Computed values

## PbS3 (P21/m)
HSE06 results
theoretical band-gap energy: 0.59 eV

## MnP2O7 (P-1, #2)
r2SCAN+U results
paramagnetic Curie temperature θ_p: 8.2 K

## Co2PdPt6 (C2/m, #12)
r²SCAN results
abs(C_Q) for Pd: 49.6 MHz
highest nuclear quadrupole resonance frequency of palladium: 14.2 MHz

## Ba3Pd4In2 (C2/m, #12)
r²SCAN results
shear modulus G: 17.4 GPa
Young modulus: 46.8 GPa
ν: 0.34
ρ: 7.19 g cm⁻³
bulk modulus of elasticity: 48.4 GPa
universal anisotropy index A^U: 0.38

## KSeO2Br (P21/m)
r²SCAN results
E_form: -1.23 eV/atom

## ordered Mg0.75Cd0.25Te (P-4m2, #115), free carriers (electrons)
r2SCAN+SOC results
thermopower at 300 K for a doping level of 1e+18 cm⁻³: -280 uV/K
thermopower at 300 K for a doping level of 1e+19 cm⁻³: -112 uV/K
thermopower at 300 K for a doping level of 1e+20 cm⁻³: -29 uV/K

## InP(001) with a Zr2Ag overlayer
r2SCAN with HSE06 band edges results
remark: this method failed its lab check
n-type barrier height: 0.25 eV
p-type barrier height: 1.08 eV

## Mn3GeC (Cmcm, #63)
r²SCAN results
g(E_F): 0.37 per eV per atom